formula	symmetry	functional	remark	result
AlGaFe6	P4/mmm, no. 123	DFT-PBE	-	total spin moment 13.86 μB per formula unit
GaCo2Mn4Si	P-4m2, no. 115	DFT-r2SCAN	doubtful: the run may have ended in a false, metastable or unconverged electronic or spin state; another spin order may be lower	magnetic moment 13.02 μB per formula unit
VCrF7	C2, no. 5	r2SCAN+U+rVV10	-	magnetic moment per formula unit 0.00 μB
Rb5ZnGeBr3	Pmma	DFT-r2SCAN	-	magnetic moment 0.00 μB/formula unit
LuTlS2	R-3m, no. 166	r2SCAN+rVV10	-	total spin moment per formula unit 0.00 μB
Ni3AsO4F3	R3, no. 146	DFT-r2SCAN	-	magnetic moment 0.00 μB/formula unit
PtMgO3	R-3, no. 148	DFT-r2SCAN	-	net moment per formula unit 0.00 μB
UPSe	P4/nmm, no. 129	DFT-r2SCAN	-	net magnetic moment 2.50 μB per formula unit
InSc15Fe7BaS32	Cm, no. 8	DFT-r2SCAN	-	net moment per formula unit 4.00 μB
TaAg3Se4	I-42m, no. 121	vdW-DF-cx	-	magnetic moment 0.00 μB/formula unit
VTiZr3N5	Imm2, no. 44	DFT (LDA)	not the ground state	total spin moment per formula unit 1.17 μB
Bi3Rh4Nb4Sb	P-43m, no. 215	DFT-PBEsol	doubtful: two programs disagree under PBEsol; another spin order may be lower	magnetic moment per formula unit 3.42 μB
Al2SiSe	I-42d, no. 122	r2SCAN+rVV10	-	magnetic moment 0.00 μB/formula unit
TcLaSrN4	P2_1/c, no. 14	r2SCAN+rVV10	-	net magnetic moment 0.00 μB/formula unit
MnF2	P42/nmc	r2SCAN+U	-	total spin moment 0.00 μB/formula unit
Cr3KO8	C2/m, no. 12	DFT-HSE06	-	total magnetic moment per formula unit 0.00 Bohr magnetons